According to r2SCAN+rVV10, C₃₂H₂₂CuF₂N₆S₄ (#12) has an opposite-spin valence band edge below the VBM of 0.16 eV and an onset of opposite-spin states above the bottom of the conduction band of 0.54 eV. At the r2SCAN+U level, CaCu₃Ga₂Ru₂O₁₂ (#12) shows an opposite-spin valence band edge below the VBM of 0.18 eV and an onset of opposite-spin states above the bottom of the conduction band of 0.67 eV. At the r2SCAN+rVV10 level, Hg₂PuCl₈ (#2) shows an opposite-spin valence band edge below the VBM of 0.14 eV and an onset of opposite-spin states above the bottom of the conduction band of 1.09 eV. At the r2SCAN+rVV10 level, C20H14CuN10O14S4 (P-1) shows an opposite-spin valence band edge below the VBM of 0.01 eV and an onset of opposite-spin states above the bottom of the conduction band of 0.16 eV. According to r2SCAN+U, Fr3Ni2O4 (P21/m) has an opposite-spin valence band edge below the VBM of 0.03 eV and an onset of opposite-spin states above the bottom of the conduction band of 0.46 eV. At the DFT (r2SCAN) level, GaMo₄S₈ (#160) shows an opposite-spin valence band edge below the VBM of 0.09 eV and an onset of opposite-spin states above the bottom of the conduction band of 1.03 eV. According to DFT (r2SCAN), Sr₃MgIrO₆ (#167) has an opposite-spin valence band edge below the VBM of 0.22 eV and an onset of opposite-spin states above the bottom of the conduction band of 3.04 eV. At the r2SCAN+U level, KNaUBr₆ (#163) shows an opposite-spin valence band edge below the VBM of 0.84 eV and an onset of opposite-spin states above the bottom of the conduction band of 1.00 eV. At the r2SCAN+U level, CsMo(SO4)2 (P-3) shows an opposite-spin valence band edge below the VBM of 1.43 eV and an onset of opposite-spin states above the bottom of the conduction band of 0.14 eV. At the r2SCAN+U level, Ba₂WF₈ (#12) shows an opposite-spin valence band edge below the VBM of 2.62 eV and an onset of opposite-spin states above the bottom of the conduction band of 0.97 eV. According to r2SCAN+U+rVV10, Mn₃FeO₈ (#166) has an opposite-spin valence band edge below the VBM of 0.24 eV and an onset of opposite-spin states above the bottom of the conduction band of 0.29 eV. At the DFT (r2SCAN) level, Li₄CrVTe₂O₁₂ (#1) shows an opposite-spin valence band edge below the VBM of 1.50 eV and an onset of opposite-spin states above the bottom of the conduction band of 0.00 eV. At the r2SCAN+U level, Ba2YUO6 (I4/m) shows an opposite-spin valence band edge below the VBM of 1.32 eV and an onset of opposite-spin states above the bottom of the conduction band of 0.14 eV. According to r2SCAN+rVV10, C₇H₇ClCoN₂O₄ (#15) has an opposite-spin valence band edge below the VBM of 0.45 eV and an onset of opposite-spin states above the bottom of the conduction band of 1.47 eV. According to r2SCAN+rVV10, Ba₂CdUS₅ (#36) has an opposite-spin valence band edge below the VBM of 1.37 eV and an onset of opposite-spin states above the bottom of the conduction band of 0.49 eV. According to r2SCAN+U, BaMgMnF₇ (#14) has an opposite-spin valence band edge below the VBM of 1.63 eV and an onset of opposite-spin states above the bottom of the conduction band of 2.19 eV. At the r2SCAN+U level, Cs₂NaMnO₄ (#11) shows an opposite-spin valence band edge below the VBM of 1.20 eV and an onset of opposite-spin states above the bottom of the conduction band of 0.73 eV.